Computed values

TbVO3 [Pnma] / r2SCAN+U (remark: 4f moments left out) / M_tot 0.00 μB per formula unit
NaBiNi2Te2 [#194] / r2SCAN (remark: the magnetic order is undecided) / total spin moment per formula unit 0.19 μB
VMoSe3Te [#156] / PBEsol+SOC / magnetic moment per formula unit 0.87 μB
CdSe2O5 [#15] / r2SCAN / M_tot 0.00 μB per formula unit
PdGeO3 [#51] / r2SCAN / magnetic moment 0.00 μB per formula unit
Mn2HfAl [#225] / r2SCAN / net magnetic moment 5.39 μB per formula unit
YPb2 [#63] / r2SCAN / magnetic moment 0.00 μB/formula unit
Mg7Ti [Fm-3m] / WC (remark: other calculations of this phase find no net moment) / total magnetic moment 1.55 μB/formula unit
Ba3Sc4O9 [#148] / r2SCAN / net moment per formula unit 0.00 μB
TmCsTe2 [#166] / HSEsol (remark: another spin order may be lower) / net magnetic moment 2.0 μB per formula unit
K3GeTe3 [#15] / r2SCAN+rVV10 / net moment 0.00 μB/formula unit
SnS3 [#1] / r2SCAN+rVV10 / net magnetic moment 0.00 μB/formula unit
LuYCBr2 [#156] / HSE06+D3 / total spin moment per formula unit 0.00 μB
InNbWN4 [#143] / r2SCAN (remark: the magnetic order is undecided) / magnetic moment 0.00 μB/formula unit
Cs2FeCrS4 [#70] / r2SCAN+rVV10 / total magnetic moment per formula unit 0.00 μB
K2CoMnS4 [F222] / r2SCAN / magnetic moment 0.00 μB/formula unit
HfNi2Ir [P4/mmm] / r2SCAN / magnetic moment per formula unit 0.51 μB
CuIn3Ir2S8 [#44] / r2SCAN / net magnetic moment 0.00 μB per formula unit
AcUHfS6 [#163] / r2SCAN+rVV10 / total magnetic moment per formula unit 0.00 μB
K4ZnFe2GeO8 [#1] / r2SCAN / total spin moment 0.00 μB per formula unit
Ni3AgCo2Sn2 [#6] / HSE06 (remark: another spin order may be lower) / net magnetic moment 4.10 μB/formula unit
Hf2FeN2 [#139] / PBEsol / net moment 0.21 μB/formula unit
Ca2LuSbO6 [R-3] / r2SCAN / total magnetic moment 0.00 μB per formula unit
CsSiI3 [R3m] / PBE / magnetic moment per formula unit 0.00 μB